{"formula": "monoclinic TiSi2O6(110) surface", "sg": "C2/c, monoclinic", "case": "O-terminated, with TiO beneath", "xc": "r2SCAN meta-GGA", "occupied surface-state level above the bulk VBM [eV]": 0.21, "mean of the two principal surface stresses (tension positive) [N/m]": 2.3}
{"formula": "β-Zn2P2O7(010) surface", "sg": "C2/m, monoclinic", "case": "Zn-terminated, with 2 O beneath", "xc": "r2SCAN meta-GGA", "occupied surface-state level above the bulk VBM [eV]": 0.11, "offset of the empty surface band minimum below the bulk CBM [eV]": 0.38, "mean of the two principal surface stresses (tension positive) [N/m]": 0.8}
{"formula": "orthorhombic strontium neodymium copper sulfide (SrNdCuS3)", "sg": "Pnma, orthorhombic", "case": "(001) slab, Sr-terminated, with S beneath", "xc": "r2SCAN meta-GGA", "remark": "4f levels left out", "occupied surface-state level above the bulk VBM [eV]": 0.22, "mean of the two principal surface stresses (tension positive) [N/m]": -0.9}
{"formula": "orthorhombic calcium titanium oxide (Ca2TiO4)", "sg": "Fddd, orthorhombic", "case": "(010) slab, terminated by 2 O, with Ca beneath", "xc": "r2SCAN meta-GGA", "occupied surface-state level above the bulk VBM [eV]": 0.63, "mean of the two principal surface stresses (tension positive) [N/m]": -0.3}
{"formula": "monoclinic BaMn(PO4)F2(001) surface", "sg": "P21/c, monoclinic", "case": "O-terminated, with O (out of BaPO), F, BaP (out of BaPO) and O beneath", "xc": "r2SCAN+U", "occupied surface-state level above the bulk VBM [eV]": 0.49, "offset of the empty surface band minimum below the bulk CBM [eV]": 0.15, "mean of the two principal surface stresses (tension positive) [N/m]": 1.5}
{"formula": "monoclinic calcium niobium oxide (CaNb2O6)", "sg": "C2/m, monoclinic", "case": "(001) slab, O-terminated, with Nb, O and O beneath", "xc": "r2SCAN meta-GGA", "occupied surface-state level above the bulk VBM [eV]": 0.12, "mean of the two principal surface stresses (tension positive) [N/m]": 3.3}
{"formula": "tetragonal copper indium gallium selenide (CuInGa4Se8)", "sg": "P-42m, tetragonal", "case": "(103) slab, Se-terminated, with Se and Ga beneath", "xc": "r2SCAN+rVV10", "occupied surface-state level above the bulk VBM [eV]": 0.19, "mean of the two principal surface stresses (tension positive) [N/m]": 0.3}
{"formula": "orthorhombic Mg4(CN2)N2(210) surface", "sg": "Pnma, orthorhombic", "case": "Mg-terminated, with 2 N beneath", "xc": "r2SCAN meta-GGA", "occupied surface-state level above the bulk VBM [eV]": 0.10, "offset of the empty surface band minimum below the bulk CBM [eV]": 0.43, "mean of the two principal surface stresses (tension positive) [N/m]": 0.1}
{"formula": "tetragonal barium selenide (BaSe3)", "sg": "P-421m, tetragonal", "case": "(101) slab, Se-terminated, with Ba, Se and Se beneath", "xc": "r2SCAN+rVV10", "occupied surface-state level above the bulk VBM [eV]": 0.11, "mean of the two principal surface stresses (tension positive) [N/m]": 0.4}